When cubic perovskite KYbF3 in Pm-3m is calculated with SevenNet-l3i5 (machine-learned potential), the volume of the conventional unit cell (5 atoms) is 86.05 Å³ and the volume per atom is 17.21 Å³. We ran rev-vdW-DF2 on Al3NbV2 in No. 12 and found that its unit cell volume is 179.9 Å³ and its number of formula units Z is 2. When Ti2GeC in R-3m is calculated with DFT (r2SCAN), the volume of the conventional unit cell (hexagonal axes, Z = 3) is 161.1 Å³. When C2MgNiO6 in No. 148 is calculated with MACE-MPA-0 (machine-learned potential), the unit-cell volume (hexagonal axes) is 282.8 Å³ and the number of formula units Z is 3. When CuHfTa in No. 107 is calculated with DFT (r2SCAN), the unit cell volume (Z = 2) is 104.0 Å³. We ran DFT (PBEsol) on Mo3N6NbTi2 in No. 146 and found that its unit cell volume (hexagonal axes) is 352.4 Å³ and its number of formula units Z is 3. We ran DFT (PBEsol) on potassium tetrafluoroargentate(II) in No. 139 and found that its unit cell volume (Z = 2) is 243.8 Å³. We ran DFT (r2SCAN) on AlInN2 in No. 156 and found that its cell volume V is 103.5 Å³ and its number of formula units Z is 2.